Calculated properties

## CoSn in P63/mmc
DFT (r2SCAN) results
remark: the magnetic order is undecided
magnetic moment: 0.00 μB per formula unit